Within r2SCAN+rVV10, Bi2Po2Te (R3m) is found to have a unit cell volume (hexagonal axes, Z = 3) of 543.1 Å³.
K2CdGeSe4 (I-4) was studied in rev-vdW-DF2, where its unit cell volume (Z = 2) equals 487.1 Å³.
PbSiGe6 (I-4) was studied in PET-OMat-S (machine-learned potential), where its volume of the unit cell equals 407.4 Å³ and its number of formula units Z equals 2.
the Hf-Mn-Ni-Ir compound Hf6Mn3Ni2Ir (Immm) was studied in r2SCAN, where its unit cell volume equals 381.8 Å³ and its number of formula units Z equals 2.
the Rh-Cu compound Rh5Cu3 (R-3m) was studied in r2SCAN, where its volume of the conventional unit cell (hexagonal axes) equals 313.0 Å³ and its number of formula units Z equals 3.
Cs2NaCrF6 (Fm-3m) was studied in r2SCAN, where its unit cell volume equals 654.1 Å³ and its number of atoms in the cell equals 40.
ruthenium aluminum silicide (Ru4AlSi3) (P4/mmm) was studied in r2SCAN, where its unit cell volume (8 atoms) equals 100.2 Å³ and its volume per atom equals 12.53 Å³.
Within r2SCAN, plutonium rhodium carbide (PuRh3C) (Pm-3m) is found to have a unit-cell volume of 73.45 Å³ and a number of atoms in the cell of 5.
Within r2SCAN+U+rVV10, nickel molybdenum oxide (NiMo2O7) (Pnna) is found to have a unit cell volume of 450.8 Å³ and a number of atoms in the cell of 40.
Within r2SCAN, the Mn-Pt-Sn compound MnPt14Sn (P4/mmm) is found to have a unit cell volume of 247.5 Å³, a number of formula units Z of 1 and a volume per atom of 15.47 Å³.
Sc2HfPt2 (P4/mbm) was studied in r2SCAN, where its volume of the conventional unit cell (Z = 2) equals 195.4 Å³.
cadmium magnesium selenide (Cd5Mg2Se7) (R3m) was studied in PBEsol, where its unit-cell volume (hexagonal axes) equals 1161 Å³, its number of formula units Z equals 3 and its volume per atom equals 27.63 Å³.
SiS2 (P63/mmc) was studied in r2SCAN+D3(BJ), where its unit cell volume equals 108.0 Å³ and its number of formula units Z equals 2.
the Fe-Ga compound FeGa (C2/m) was studied in r2SCAN, where its volume of the conventional unit cell (8 atoms) equals 103.9 Å³.
aluminum ruthenium arsenide (AlRuAs) (P4/nmm) was studied in HSEsol, where its unit cell volume equals 92.25 Å³ and its number of atoms in the cell equals 6.
Within HSE06, monoclinic Ag2CO3 is found to have a unit cell volume of 162.7 Å³ and a number of formula units Z of 2.
scandium gallium aluminum sulfide (Sc2GaAlS6) (R3m) was studied in HSE06+D3, where its unit cell volume (hexagonal axes) equals 608.1 Å³ and its number of formula units Z equals 3.
Within r2SCAN, La4In4SeS (C2/m) is found to have a unit cell volume of 576.6 Å³ and a number of atoms in the cell of 20.
Within PBE, Sm3V2Se6S2 (R-3c) is found to have a unit-cell volume (hexagonal axes, Z = 6) of 1920 Å³ and a volume per atom of 24.62 Å³.
Within r2SCAN, V2WSi (Ama2) is found to have a cell volume of 215.0 Å³ and a number of atoms in the cell of 16.
Within BEEF-vdW, the Au-In-Ag compound Au6In2Ag (C2/m) is found to have a cell volume of 357.1 Å³ and a number of formula units Z of 2.
NbSi3CGe3 (R3m) was studied in PBEsol, where its unit cell volume (hexagonal axes) equals 447.3 Å³ and its number of formula units Z equals 3.
InBAsBi (R3m) was studied in PBE+D3(BJ), where its unit cell volume (hexagonal axes) equals 262.7 Å³ and its number of formula units Z equals 3.
KFeBr4 (P4/mmm) was studied in SevenNet-l3i5 (machine-learned potential), where its volume of the conventional unit cell (Z = 1) equals 200.7 Å³.
zinc arsenide (Zn3As2) (P42/nmc) was studied in optB86b-vdW, where its unit cell volume (40 atoms) equals 821.6 Å³.
Within BEEF-vdW, rock-salt ZrN (Fm-3m) is found to have a unit-cell volume (Z = 4) of 97.52 Å³ and a volume per atom of 12.19 Å³.
Sr6GeO8 (Fm-3m) was studied in PBEsol, where its unit cell volume equals 989.5 Å³, its number of formula units Z equals 4 and its volume per atom equals 16.49 Å³.
Within HSE06, Ni4Cu5In3 (P3m1) is found to have a unit cell volume (12 atoms) of 161.7 Å³.
scandium molybdenum aluminum carbide (Sc2Mo2AlC3) (P63/mmc) was studied in r2SCAN, where its conventional cell volume (Z = 2) equals 204.8 Å³.
NiAgCu2 (I-4m2) was studied in PET-MAD-S 1.6 (machine-learned potential), where its unit cell volume equals 101.3 Å³, its number of formula units Z equals 2 and its volume per atom equals 12.66 Å³.
CaIrO3-type MgGeO3 was studied in revPBE0, where its conventional cell volume equals 184.1 Å³ and its number of atoms in the cell equals 20.
AgInSiSe4 (I-4) was studied in r2SCAN, where its volume of the conventional unit cell (Z = 2) equals 364.8 Å³.